First-principles data

## Mg2HgZn2S5 in I-4m2, at 1.5 GPa
LDA results
average volume per atom: 20.6 Å^3/atom